Computed values

Compound & Space group & Theory & Formation enthalpy [eV per atom] \\
\hline
CsTcCl$_{5}$ & #59 & r2SCAN+rVV10 & -1.4 \\